Computed values

Q: What does SevenNet-0 (machine-learned potential) give for ordered Mg0.5Zn0.5O [I41/amd, tetragonal]?
A: The unit-cell volume (16 atoms) is 158.4 Å³.

Q: What does PET-MAD-S 1.6 (machine-learned potential) give for FrLi2AgS2 [C2/m]?
A: The unit cell volume is 394.6 Å³, the number of atoms in the cell is 12 and the volume per atom is 32.89 Å³.